Simulation summary

compound	symmetry	system	functional	maximum phase-matched effective nonlinear coefficient at 1064 nm [pm/V]	squared phase-matched non-linear coefficient over refractive index cubed at 1064 nm [pm²/V²]	orientationally averaged second-order non-linear coefficient d for a 1064 nm pump [pm/V]	maximum SHG coefficient d for parallel pump and harmonic polarizations at 1064 nm [pm/V]
rubidium tetraperoxotantalate	I-42m, tetragonal	wavelength: 1064	at 1064 nm, PBEsol carried to HSE06's gap by Miller's rule	0.00	0.00	0.24	0.33